Computed values

When BaPuO3 (cubic, Pm-3m) is measured, the density is 8.52 g/cm³. Within r²SCAN+U, BaPuO3 in Pnma is found to have an energy above hull of 0.0 meV/atom and a density of 8.43 g/cm³.
LiPaNS in R-3m, rhombohedral was studied in r2SCAN, where its energy above hull equals 28 meV/atom, its cohesive energy equals 5.77 eV/atom, its density equals 7.09 g/cm³ and its formation energy with spin-orbit coupling equals -1.860 eV/atom.